First-principles data

| crystal | space group | method | result |
|---|---|---|---|
| Cd2BiSbGa2S8 | C2, No. 5 | DFT-PBEsol | volume of the conventional unit cell 698.5 Å³; number of formula units Z 2; volume per atom 24.95 Å³ |
| CoNi3CuAl5 | P4mm, No. 99 | DFT-PBEsol | volume of the conventional unit cell 118.7 Å³; number of atoms in the cell 10 |
| C3A (Ca3Al2O6) | R-3m, No. 166 | hybrid DFT (HSE06) | volume of the conventional unit cell (hexagonal axes, 99 atoms) 1363 Å³ |
| Sr2Pt2Au | C2/c, No. 15 | DFT (r2SCAN) | volume of the conventional unit cell (Z = 4) 474.2 Å³ |
| SrCdPF | P4/nmm | WC | volume of the conventional unit cell 155.7 Å³; number of atoms in the cell 8 |
| manganese selenophosphate (MnPSe3) | R-3, No. 148 | r2SCAN+rVV10 | volume of the conventional unit cell (hexagonal axes, Z = 6) 701.7 Å³ |
| Er3BiMgSe3 | Pm-3m, No. 221 | r2SCAN+rVV10 | volume of the conventional unit cell 198.0 Å³; number of formula units Z 1 |
| C4H5IN2O | P-1, No. 2 | r2SCAN+D3(BJ) | volume of the conventional unit cell (Z = 2) 307.9 Å³; volume per atom 11.84 Å³ |
| rhombohedral perovskite potassium niobium oxide | - | DFT (LDA) | volume of the conventional unit cell (hexagonal axes) 186.6 Å³; number of atoms in the cell 15 |
| cubic perovskite cesium tin tribromide | - | DFT (LDA) | volume of the conventional unit cell 182.5 Å³; number of formula units Z 1 |
| W3MoS2Se6 | P3m1, No. 156 | CHGNet 0.3.0+D3(BJ) (machine-learned potential) | volume of the conventional unit cell 232.1 Å³; number of formula units Z 1; volume per atom 19.35 Å³ |
| beryllium (Be) | P63/mmc, No. 194 | AM05 | volume of the conventional unit cell 15.76 Å³; number of atoms in the cell 2 |
| Sc6RuSe2 | P-62m, No. 189 | PET-OMAD-S (machine-learned potential) | volume of the conventional unit cell 173.9 Å³; number of formula units Z 1 |
| La4Pt2Si5Ge | Fmm2, No. 42 | hybrid DFT (HSE06) | volume of the conventional unit cell 1057 Å³; number of formula units Z 4 |
| ordered Mg0.5Zn0.375Cd0.125Se | C2, No. 5 | DFT (LDA) | volume of the conventional unit cell 789.3 Å³; number of atoms in the cell 32; volume per atom 24.66 Å³ |
| HfTiRu2 | Fm-3m, No. 225 | DFT (r2SCAN) | volume of the conventional unit cell 250.8 Å³; number of formula units Z 4; volume per atom 15.67 Å³ |